Calculated properties

Q: What does DFT (PBEsol) give for HfCoNiSi2 (space group I-4m2)?
A: The total spin moment is 0.44 μB/formula unit.

Q: What does r2SCAN+U+rVV10 give for MnBr$_2$ (space group Pnnm, #58)?
A: The total spin moment is 0.00 μB/formula unit.

Task: estimate the rev-vdW-DF2 result for Cu$_2$MoSe$_4$ (space group I$\bar{4}$2m, #121).
Answer: total spin moment 0.00 μB/formula unit

Task: estimate the r2SCAN+U result for KNiF$_4$ (space group Cmcm, #63).
Answer: total spin moment 0.00 μB/formula unit

Q: What does DFT (r2SCAN) give for Mg2BiVO6 (space group Cmcm)?
A: The total spin moment is 0.00 μB/formula unit.

Q: What does DFT (r2SCAN) give for Ba3Al6Ge2O16 (space group C2)?
A: The total spin moment is 0.00 μB/formula unit.

Task: estimate the DFT (r2SCAN) result for TiNbB$_2$ (space group Amm2, #38).
Answer: total spin moment 0.00 μB/formula unit

Task: estimate the r2SCAN-L result for CsCl-type ZrRu.
Answer: total spin moment 0.00 μB/formula unit

Q: What does r2SCAN+U give for RbVO(PO$_4$) (space group P2$_1$2$_1$2$_1$, #19)?
A: The total spin moment is 1.00 μB/formula unit.

Q: What does DFT (r2SCAN) give for CaMnO$_4$ (space group I4$_1$/a, #88)?
A: The total spin moment is 1.00 μB/formula unit.

Q: What does DFT (r2SCAN) give for Mg$_2$Rh (space group Pnma, #62)?
A: The total spin moment is 0.00 μB/formula unit.

Task: estimate the DFT (r2SCAN) result for KYBeF6 (space group P21/m).
Answer: total spin moment 0.00 μB/formula unit

Q: What does DFT (r2SCAN) give for La$_3$CuZn$_2$ (space group P4/mmm, #123)?
A: The total spin moment is 0.00 μB/formula unit.

Q: What does HSE03 give for TaRuCoGa (space group F-43m) (remark: other calculations of this phase find no net moment)?
A: The total spin moment is 1.0 μB/formula unit.

Task: estimate the r2SCAN+rVV10 result for KLiAs$_2$ (space group C222$_1$, #20).
Answer: total spin moment 0.00 μB/formula unit

Q: What does BEEF-vdW give for YFeSi (space group P4/nmm, #129)?
A: The total spin moment is 0.00 μB/formula unit.

Task: estimate the DFT (PBEsol) result for Fe$_2$PtNi (space group Pmmm, #47).
Answer: total spin moment 6.34 μB/formula unit

Task: estimate the v2-sregTM result for SrCoGaO$_6$ (space group P312, #149) (remark: another spin order may be lower).
Answer: total spin moment 4.00 μB/formula unit

Q: What does r2SCAN+rVV10 give for Cs2Li3I5 (space group Immm)?
A: The total spin moment is 0.00 μB/formula unit.

Q: What does revPBE+D3 give for kagome FeGe (remark: in its own antiferromagnetic order)?
A: The total spin moment is 0.00 μB/formula unit.

Task: estimate the DFT (r2SCAN) result for CuNb$_2$O$_6$ (space group C2/m, #12) (remark: not the ground state).
Answer: total spin moment 1.00 μB/formula unit

Q: What does DFT (PBEsol) give for V3NiO8 (space group Cm) (remark: another spin order may be lower)?
A: The total spin moment is 2.97 μB/formula unit.

Q: What does r2SCAN+U give for Li$_3$V$_2$(HPO$_4$)$_2$(PO$_4$)$_2$ (space group P1, #1)?
A: The total spin moment is 3.00 μB/formula unit.

Q: What does r2SCAN+rVV10 give for RbZn$_2$GaAs$_3$ (space group P4$_2$/mmc, #131)?
A: The total spin moment is 0.00 μB/formula unit.